Calculated properties

1. SrCaFe2As3P [Pm]: DFT (PBEsol) net magnetization 0.00 μ_B/atom
2. InCs3Cl4 [#63]: r²SCAN+rVV10 shifted to the HSE06 gap a-axis refractive index at 589 nm 1.90, refractive index along the b axis at 589 nm 1.86, refractive index for 589 nm light polarised parallel to the c-axis 1.88